DFT results

[r²SCAN with HSE06 band edges] PZT 80/20 [#8], Zr-on-Ti antisite (Zr_Ti), under the most favorable growth conditions for the defect (remark: further charges may be stable): ΔHf (EF = E_VBM + Eg/2) = 0.01 eV
[HSE] B5P2AsSb2 [C2], (100) surface, 7.7 Å film (remark: doubtful: it includes the strain energy of another functional's geometry): E_surf = 1.92 J m-2